Simulation summary

According to r2SCAN+rVV10 shifted to the HSE06 gap, AcBiAs2 (space group No. 6) has a calculated absorption onset relative to the band gap of 0.29 eV, a threshold energy for direct absorption of 10 per micrometer of 0.82 eV, an α at 589 nm (direct transitions only) of 48 per μm and an ideal solar cell efficiency η (thickness L = 0.5 μm, direct absorption) of 5.6 %.

At the r2SCAN+rVV10 shifted to the HSE06 gap level, Rb2FeTe2 (space group Ibam) shows a calculated absorption onset relative to the band gap of 0.02 eV, a threshold energy for direct absorption of 10 per micrometer of 2.29 eV, an α at 589 nm (direct transitions only) of 0.00 per μm and an ideal solar cell efficiency η (thickness L = 0.5 μm, direct absorption) of 15.2 %.